Calculated properties

When NbNi2TeSe2 (P21/m) is calculated with r2SCAN+rVV10, the electronic density of states at the Fermi level N(E_F) is 0.49 per eV per atom. When the cesium magnesium palladium fluoride CsMgPdF5 (No. 74) is calculated with r²SCAN, the calculated minimum direct energy gap is 1.28 eV. We ran r2SCAN+rVV10 on C16H12ClFO2S (No. 2) and found that its 3p orbital population per S atom (occupied states) is 2.8, its barycentre of the filled part of the S 3p band referenced to the valence band edge E_v is -5.24 eV, its 3p orbital population per Cl atom (occupied states) is 5.1, its barycentre of the filled part of the Cl 3p band referenced to the valence band edge E_v is -3.31 eV, its 2p orbital population per F atom (occupied states) is 5.3 and its barycentre of the filled part of the F 2p band referenced to the valence band edge E_v is -6.28 eV. We ran PBEsol+DMFT on Cr3Pd (Pm-3n) and found that its largest persistent d-electron local moment in the paramagnet is 0.632 μ_B, its instantaneous d-shell moment (maximum over sites) is 2.187 μ_B and its QP mass enhancement is 1.651.